Mg10GeTe12 [P3]; r²SCAN; unit cell volume (23 atoms) 787.1 Å³
VSn intermetallic [Cmmm]; GGA-PBEsol; unit cell volume 231.1 Å³; number of atoms in the cell 12; volume per atom 19.26 Å³
NaSc(SeO3)2 [Pnma]; revPBE; unit cell volume 632.0 Å³; number of formula units Z 4
Ta3ReS6Se2 [Imm2]; rVV10; unit cell volume (Z = 2) 484.2 Å³
Eu2OsH5 [I4mm]; r²SCAN; unit cell volume 204.0 Å³; number of formula units Z 2
ordered Hf0.5Zr0.5O2 [C2/m]; GGA-PBEsol; unit cell volume 256.6 Å³; number of atoms in the cell 24
potassium sulfide [Fm-3m]; HSE06+D3; unit cell volume (12 atoms) 379.4 Å³
MgPt3 intermetallic [Pm-3m]; PET-OMat-S (machine-learned potential); unit cell volume 62.06 Å³; number of formula units Z 1
Sn3CuAg2 intermetallic [R-3c]; r²SCAN; unit cell volume (hexagonal axes, 36 atoms) 779.5 Å³; volume per atom 21.65 Å³
Ta3Mo5 intermetallic [Fmmm]; HSEsol; unit cell volume (Z = 4) 509.0 Å³
strontium gallium phosphide (SrGaP) [Pnma]; r²SCAN; unit cell volume 614.9 Å³; number of atoms in the cell 24
gallium niobium carbide (GaNbC2) [P63mc]; MACE-MPA-0+D3(BJ) (machine-learned potential); unit cell volume 106.0 Å³; number of atoms in the cell 8
calcite-type gallium borate; HSEsol; unit cell volume (hexagonal axes) 251.1 Å³; number of atoms in the cell 30; volume per atom 8.370 Å³
ordered Cd0.5Mg0.5S [I-42d]; SCAN+rVV10; unit cell volume 377.5 Å³; number of atoms in the cell 16
CrSi [P213]; GGA-PBEsol; unit cell volume (8 atoms) 94.03 Å³
Pd5Ag2Si3 [Cm]; r²SCAN; unit cell volume (160 atoms) 2411 Å³